r2SCAN+rVV10 run on SmAuBi2 [P4/nmm] finished: shear modulus μ = 23.6 GPa, Young modulus = 63.9 GPa, lateral contraction ratio ν = 0.35, ρ = 12.2 g/cc, bulk modulus B = 72.5 GPa, universal anisotropy = 0.45
r2SCAN+U run on WMnBiO6 [Cc, #9] finished: shear modulus μ = 51.6 GPa, Young modulus = 128 GPa, lateral contraction ratio ν = 0.24, ρ = 7.68 g/cc, bulk modulus B = 70.2 GPa, universal anisotropy = 1.2